First-principles data

- HfPo (space group P6₃/mmc): r2SCAN meta-GGA volume of the conventional unit cell 101.5 Å³, number of atoms in the cell 4
- CoF₆Li₆O (space group I4/mmm): r²SCAN+U volume of the conventional unit cell 235.2 Å³, number of formula units Z 2
- GeInK (space group P-6m2): PBEsol+D3(BJ) volume of the conventional unit cell 89.85 Å³, number of formula units Z 1, volume per atom 29.95 Å³
- Hg3Cd2Se5 (space group R3m): Stillinger-Weber (force field) volume of the conventional unit cell (hexagonal axes, 30 atoms) 839.0 Å³
- Al₂CaSc (space group P4/mmm): r2SCAN meta-GGA volume of the conventional unit cell (Z = 1) 88.28 Å³
- Cl₆Cs₂HgPd (space group I4/mmm): r²SCAN+rVV10 volume of the conventional unit cell 577.6 Å³, number of formula units Z 2
- La₃Sb₂Sn (space group Immm): r²SCAN+rVV10 volume of the conventional unit cell 418.6 Å³, number of atoms in the cell 12
- AgW (space group Pm-3m): DFT-LDA volume of the conventional unit cell 31.36 Å³, number of formula units Z 1
- Bi₄STe₅ (space group Cm): r²SCAN+rVV10 volume of the conventional unit cell 675.2 Å³, number of atoms in the cell 20, volume per atom 33.76 Å³
- hexagonal diamond Si (space group P6₃/mmc): rSCAN volume of the conventional unit cell 80.52 Å³, number of atoms in the cell 4
- AM-1 (Na₂TiSi₄O₁₁·2H₂O): r2SCAN meta-GGA volume of the conventional unit cell (Z = 2) 577.4 Å³, volume per atom 12.03 Å³
- Al₂GaN₄Sc (space group P-42m): DFT (PBE) volume of the conventional unit cell 95.25 Å³, number of atoms in the cell 8